Simulation summary

1. BrF2IPb2 (P4mm, #99): r2SCAN+rVV10 shifted to the HSE06 gap refractive index at 589 nm (E ⊥ c) 2.47, refractive index along the c axis at 589 nm 2.24
2. film of ferroelectric orthorhombic ZrO2 (100) on chalcopyrite CuBS2 (101): r2SCAN+rVV10 ideal work of separation (W_sep) 0.85 J m-2, minimum distance across the interface d_min 1.89 Å, interface dipole barrier -0.18 eV
3. CGe2Mn2Th2 (C2/m, #12): r2SCAN meta-GGA heat of formation -0.6 eV atom⁻¹
4. Co3Mg2P (R-3m, #166): r2SCAN meta-GGA elastic constant C11 276 GPa, elastic constant C12 80.1 GPa, elastic constant C13 73.9 GPa, elastic constant C33 309 GPa, elastic constant C44 79.9 GPa, elastic constant C14 14.1 GPa
5. In0.4O0.6 glass, silver dopant on an indium site, average over sites: HSE06 hybrid DFT (remark: this method failed its lab check; a learned potential made the glass) acceptor ionization energy (0/-) 1.47 eV, (0/-) level's depth below the conduction band minimum 0.65 eV
6. DyNi2Si2 (I4/mmm, #139): r2SCAN meta-GGA 5d-projected local density of states at the Fermi level per eV per dysprosium atom 0.66, 3d-projected local density of states at the Fermi level per eV per nickel atom 0.73, 3p-projected local density of states at the Fermi level per eV per silicon atom 0.32
7. ordered Cd0.875Zn0.125Te(331) surface (F-43m, #216): r2SCAN+rVV10 surface energy γ 0.5 J m-2
8. As2CsFe2 (I4/mmm, #139): r2SCAN meta-GGA zz component of the Cs electric-field-gradient tensor in its principal axis system -8.97 ×10²¹ V/m², quadrupole asymmetry parameter for cesium 0.20, absolute value of the nuclear quadrupole coupling constant of cesium 0.744 MHz, highest-frequency Cs NQR line 0.159 MHz, zz component of the Fe electric-field-gradient tensor in its principal axis system 6.17 ×10²¹ V/m², quadrupole asymmetry parameter for iron 0.12
9. Ga0.923B0.077N (F-43m), random alloy: HSE06 hybrid DFT calculated E_g^SOC 3.24 eV
10. Cl2SiTb2 (P-3m1, #164), oxygen dopant on a chlorine site: HSE06 hybrid DFT (remark: 4f levels left out) acceptor ionization energy (0/-) 0.03 eV, (0/-) level's depth below the conduction band minimum 0.16 eV
11. GaSb, Zn migration by the interstitial mechanism, zinc-blende, charge 0: HSE06 hybrid DFT (remark: At the lowest form or the saddle a carrier is only weakly bound, and spreads over much of the supercell) energy barrier for migration in three dimensions 1.57 eV
12. AgO8TeZr2 (C2/m, #12): r2SCAN shifted to the HSE06 gap refractive index at 589 nm in a direction 15° from the a axis 2.11, 589 nm refractive index for polarization 17° off the c-axis 2.42, index of refraction along b at a wavelength of 589 nm 4.15
13. AgCl6LiMn2 (R3, #146): r2SCAN+U energy above hull (E_hull) 21 meV atom⁻¹, D_calc 3.36 g/cm3
14. In4O12Sn3 (P1, #1): r2SCAN meta-GGA heat of formation -1.8 eV atom⁻¹
15. NaSrP3O9 (P-1): r2SCAN meta-GGA pressure derivative of the band gap 67.2 meV/GPa, calculated ∂E_g/∂(ln V) -3.34 eV, calculated hydrostatic deformation potential of the lowest direct gap (dE/d ln V) -3.61 eV, bulk modulus 49.7 GPa
16. Ni4RhPt (P4/mmm): r2SCAN meta-GGA reflectance (λ = 450 nm) 69 %, reflectance (λ = 550 nm) 69 %, reflectance (λ = 633 nm) 73 %, reflectance (λ = 650 nm) 74 %
17. AlFeGe (P4/nmm, #129), sheared by +2.25% between the [110] and [001] axes: r2SCAN meta-GGA frequency of the lowest Γ-point optical mode (negative values denote imaginary frequencies) 154.7 cm⁻¹
18. tetragonal Bi2Pd: r2SCAN+rVV10 interband ε_2 at 0.5 eV 39, interband ε_2 at 0.75 eV 15, interband ε_2 at 1 eV 16, interband ε_2 at 1.25 eV 20, interband ε_2 at 1.5 eV 27, interband ε_2 at 2 eV 25
19. BeHgSe2 (P-4m2, #115): r2SCAN meta-GGA elastic constant C11 101 GPa, elastic constant C12 30.0 GPa, elastic constant C13 52.1 GPa, elastic constant C33 98.5 GPa, elastic constant C44 32.5 GPa, elastic constant C66 17.3 GPa
20. KO2PaSe (P4mm, #99): r2SCAN meta-GGA zz component of the O electric-field-gradient tensor in its principal axis system -1.60 ×10²¹ V/m², quadrupole asymmetry parameter for oxygen 0.10, absolute value of the nuclear quadrupole coupling constant of oxygen 0.992 MHz, highest-frequency O NQR line 0.297 MHz, zz component of the Se electric-field-gradient tensor in its principal axis system 9.23 ×10²¹ V/m², quadrupole asymmetry parameter for selenium 0.00
21. Ca4IrZn3 (Pmm2, #25): r2SCAN meta-GGA volume-specific absorption cross-section σ_abs/V of a small sphere in H₂O (400–700 nm) 30 μm²/μm³, volume-specific absorption cross-section σ_abs/V of a small sphere in H₂O (700–1350 nm) 6.6 μm²/μm³
22. AmBr3O (C2/m, #12): r2SCAN+rVV10 calculated E_g^SOC 0.00 eV
23. Mn2SbTi (Fm-3m, #225), neutral vacant antimony site, supercell size: 32 atoms: PBEsol+DMFT largest paramagnetic-state d-shell local moment at long times 3.050 μB, largest instantaneous d-shell moment m_inst 3.337 μB
24. Ag2CrCl6 (P-1): HSE06 hybrid DFT (remark: without spin-orbit coupling) electron Fermi-surface complexity factor calculated with the HSE06 hybrid functional 2.6, HSE06 electron effective mass along the lightest direction 1.25 m0, HSE06 electron effective mass along the heaviest direction 15.87 m0, smallest HSE06 direct gap between the first and second conduction bands near the band edge 2.48 eV, assured HSE06 conduction-band complexity factor 2.1, assured DOS mass m_d* for electrons from HSE06 2.89 m0
25. Ba3Rh4Sn16 (I4/mmm): r2SCAN meta-GGA closest Rh–Sn contact distance 2.66 Å, nearest-neighbour spacing d(Sn–Sn) 2.77 Å, closest Ba–Sn contact distance 3.80 Å
26. Au4SbSn (P4mm, #99): DFT (PBEsol) D_calc 14.05 g/cm3, average nearest-neighbour interatomic distance 2.765 Å, cell parameter a 4.240 Å, cell length c 6.763 Å, avg. 1NN shell distance (Au site) 2.936 Å
27. Ge4Ir3Pd (Pm, #6): r2SCAN meta-GGA density of states at the Fermi level 0.28 per eV per atom
28. InN3Zr4(10-12) surface (P6_3/mmc, #194): r2SCAN meta-GGA work function 3.1 eV
29. chalcostibite CuSbS2 (Pnma), +3% uniaxial strain along [100], other dimensions held: HSE06 hybrid DFT calculated band gap 1.6 eV; vs experimental value: CuSbS2 (Pnma): optical gap 1.5 eV (surface oxidised to antimony oxide, optical measurements)
30. 2H-LiTaS2 (P63/mmc): r2SCAN meta-GGA n-type DOS effective mass 1.8 m0, effective density of states at the conduction band edge at 300 K 5.9e+19 cm⁻³, energy separation to the next conduction band 0.55 eV, effective mass of holes 0.57 m0, density-of-states mass m_d* for holes 0.57 m0, N_V (300 K) 1.1e+19 cm⁻³
31. Ca3Ga2GeSi (Imm2, #44): r2SCAN meta-GGA volume-specific absorption cross-section σ_abs/V of a small sphere in H₂O (400–700 nm) 11 μm²/μm³, volume-specific absorption cross-section σ_abs/V of a small sphere in H₂O (700–1350 nm) 5.8 μm²/μm³
32. CaCu3O12V4 (R-3, #148): HSE06 hybrid DFT calculated band gap 1.6 eV